At the DFT (r2SCAN) level, Tl$_2$PbTa$_2$O$_7$ (I4/mmm) shows a basal-plane hole effective mass of 0.79 m_e and a c-axis hole effective mass of 1.8 m_e. At the DFT (r2SCAN) level, Sr$_2$MgN$_2$ (Ibam) shows a cell volume per atom of 17.1 Å³/atom. According to DFT (r2SCAN), BaB$_2$S$_4$ (P2$_1$/c) has an average Bader volume of Ba of 26.9 Å^3, an average Bader volume of B of 3.7 Å^3 and an average Bader volume of S of 27.0 Å^3. According to DFT (r2SCAN), Ba$_5$Ga$_5$Ge (P$\bar{6}$m2) has an unscreened Drude plasma frequency ħω_p of 2.45 eV, a minimum principal-axis bare plasma energy ħω_p,min of 2.18 eV, a ħω of the lowest plasmon of 9.88 eV, a solar absorptivity of the opaque material of 50 %, a daylight transmission at 10 nm thickness of 25 % and a spectral width of the hyperbolic regime of 0.00 eV. According to r2SCAN+rVV10, Ba$_2$HBr$_2$F (P$\bar{4}$m2) (at 300 K) has an intragranular κ$_{lat}$ along the a axis (grain size 100 nm) of 2.9 W/m·K, an intragranular κ$_{lat}$ along the b axis (grain size 100 nm) of 2.9 W/m·K and an intragrain lattice thermal conductivity along c for a grain size of 100 nm of 2.0 W/m·K. At the hybrid DFT (HSE06) level, ordered Zn$_{0.5}$Cd$_{0.5}$S$_2$ (P2$_1$/c) shows a theoretical direct band gap of 2.822 eV. At the vdW-DF-cx level, RhBiSb (P2$_1$/c) shows a cell volume per atom of 23.1 Å³/atom. At the r2SCAN+DMFT at 600 K, paramagnetic level, AgCu$_2$O$_4$ (I4$_1$/a) (double counting: following, bands: r2scan, kelvin: 600) shows a band gap of the paramagnetic state from DMFT of 0.0 eV, a DMFT long-time local moment along one axis in the paramagnetic state, maximum over sites of 0.52 μ_B and a max. local √⟨m_z²⟩ (DMFT) of 0.85 μ_B. According to DFT (r2SCAN), Ba3Au4Zn2Al2 (P-3m1) has a 450 nm reflectance of 52 %, a 550 nm reflectance of 57 %, a 633 nm reflectance of 60 % and a 650 nm reflectance of 60 %. At the hybrid DFT (HSE06) level, Cs$_2$LiBiO$_3$ (P2$_1$/m) shows an E$_{form}$ of -1.40 eV/atom. According to DFT-PBEsol, TaNi$_2$Sn (Fm$\bar{3}$m) has an E$_{form}$ of -0.22 eV/atom. At the r2SCAN shifted to the HSE06 gap level, CsRbBeF4 (P21/m) shows a photon energy at which the direct absorption coefficient reaches 1 μm⁻¹ of 9.17 eV, a theoretical absorption onset relative to the band gap of 0.46 eV, a photon energy at which the direct absorption coefficient reaches 10 μm⁻¹ of 10.06 eV, a direct absorption coefficient at 589 nm of 0.00 per μm and a η$_{max}$ of an ideal 0.5 μm thick solar cell (direct transitions only) of 0.0 %.